Simulation summary

Crystal; Space group; System; Method; Result
CuAl5; P-3m1; -; GGA-PBEsol; "density of states within about 0.2 eV of the Fermi level 0.416 states/eV per atom; Drude plasma energy (mean over directions) 9.213 eV; Drude plasma energy (in the basal plane) 9.799 eV; Drude plasma energy (along c) 7.913 eV; resistivity times mean free path, ρλ (mean over directions) 6.499 10⁻¹⁶ Ω m²; resistivity times mean free path, ρλ (in the basal plane) 5.855 10⁻¹⁶ Ω m²"
Ag2AuSb4; C2/m; on the lattice of Ag2AuIn4; GGA-PBEsol; density of states within about 0.2 eV of the Fermi level 0.459 states/eV per atom